According to r²SCAN, In2N6Sc3Y (space group P3m1) has an E_form of -1.40 eV per atom. According to HSE, Nb2O6Zr (space group P21/c) has an E_form of -2.94 eV per atom. At the r2SCAN+rVV10 level, Ba3In2As4 (space group Pnnm) shows an E_form of -1.08 eV per atom. According to r²SCAN, BaSe2S (space group P-421m) has an E_form of -1.22 eV per atom. According to GGA-PBEsol, zircon-type O4SiZr has an E_form of -3.20 eV per atom. When O4SiZr (I41/amd) is measured, the formation enthalpy is -2033.4 kJ/mol (zircon). At the r2SCAN+rVV10 level, Ti4Mo3Rh (space group Pmmm) shows an E_form of -0.29 eV per atom. According to r²SCAN, AlB2Li3O6 (space group P-1) has an E_form of -2.68 eV per atom. According to r²SCAN, AsRh2 (space group Fm-3m) has an E_form of -0.53 eV per atom. At the r2SCAN+rVV10 level, Bi6Ca5Sr (space group P2/m) shows an E_form of -0.88 eV per atom. According to r2SCAN+rVV10, AgZnPSe4 (space group I-4) has an E_form of -0.30 eV per atom. At the r2SCAN+rVV10 level, As5GaSn3 (space group R3m) shows an E_form of -0.12 eV per atom. According to SevenNet-0 (machine-learned potential), Cu3Ti (space group Pm-3m) has an E_form of -0.05 eV per atom.